Computed values

Calculations on tetragonal NbRu4Al3 in I41/amd with GGA-PBEsol yield a conventional cell volume of 440.7 Å³ and a number of atoms in the cell of 32.

Calculations on tetragonal NaGaSe2 in I-42d with HSE yield a conventional cell volume (Z = 4) of 427.3 Å³ and a volume per atom of 26.71 Å³.

Calculations on orthorhombic CsGdCdSe3 in Cmcm with BLYP yield a conventional cell volume of 865.0 Å³, a number of atoms in the cell of 24 and a volume per atom of 36.04 Å³.

With r2SCAN+rVV10, we obtain for Cu3Sb2 in P3 a conventional cell volume (Z = 16) of 1525 Å³ and a volume per atom of 19.06 Å³.

With r²SCAN, we obtain for SrTh13RuS13 in P4/mmm a conventional cell volume of 664.2 Å³, a number of formula units Z of 1 and a volume per atom of 23.72 Å³.

Calculations on Zn5In2Te8 in I-4m2 with HSE yield a conventional cell volume of 947.1 Å³ and a number of formula units Z of 2.

With r2SCAN+rVV10, we obtain for Nb2PdTe6 in P-31m a conventional cell volume (Z = 1) of 250.0 Å³ and a volume per atom of 27.78 Å³.

With r2SCAN+U, we obtain for monoclinic NiWSiO6 in P2 a conventional cell volume (72 atoms) of 851.0 Å³.

With SevenNet-0 (machine-learned potential), we obtain for rhombohedral Rh3CoNi2 in R32 a conventional cell volume (hexagonal axes) of 229.5 Å³ and a number of formula units Z of 3.

With r2SCAN+rVV10, we obtain for tetragonal W2MoS in P4/nmm a conventional cell volume (Z = 2) of 129.6 Å³.

Calculations on In2Ga4PAs5 in P3m1 with DFT-LDA yield a conventional cell volume of 282.0 Å³ and a number of formula units Z of 1.

With r²SCAN, we obtain for orthorhombic RbZnAlF6 in Imma a conventional cell volume of 504.0 Å³, a number of atoms in the cell of 36 and a volume per atom of 14.00 Å³.

Calculations on cubic TaRuFe4 in F-43m with HSE yield a conventional cell volume of 324.9 Å³ and a number of atoms in the cell of 24.

Calculations on tetragonal CuPt2Zn in I-4m2 with r²SCAN yield a conventional cell volume (8 atoms) of 112.2 Å³.

With r2SCAN+rVV10, we obtain for tetragonal Zn2(BF4)As in I-42d a conventional cell volume of 545.3 Å³ and a number of formula units Z of 4.

With PET-OMat-S (machine-learned potential), we obtain for ZnSnN2 in Cm a conventional cell volume (Z = 2) of 112.4 Å³.

With GGA-PBEsol, we obtain for HfW2B4 in Immm a conventional cell volume of 139.9 Å³ and a number of formula units Z of 2.

With HSE, we obtain for K2CuAuCl2Br4 in I4/mmm a conventional cell volume (Z = 2) of 615.9 Å³ and a volume per atom of 30.79 Å³.

With r²SCAN, we obtain for rhombohedral CsSiH3 in R3m a conventional cell volume (hexagonal axes) of 360.0 Å³, a number of atoms in the cell of 15 and a volume per atom of 24.00 Å³.

Calculations on orthorhombic MnPd4Cu2Ni2 in Imm2 with GGA-PBEsol yield a conventional cell volume (Z = 2) of 230.1 Å³ and a volume per atom of 12.78 Å³.

With r²SCAN, we obtain for trigonal La6Al14Sn20Sb19 in P-3m1 a conventional cell volume (59 atoms) of 1908 Å³.

Calculations on tetragonal BaBeI4 in P4/nbm with r2SCAN+rVV10 yield a conventional cell volume (12 atoms) of 471.8 Å³ and a volume per atom of 39.32 Å³.

Calculations on monoclinic ZrSSe in P21/m with rVV10 yield a conventional cell volume of 148.4 Å³ and a number of atoms in the cell of 6.

Calculations on monoclinic Bi2ScAlO6 in P21/c with r²SCAN yield a conventional cell volume of 238.4 Å³ and a number of atoms in the cell of 20.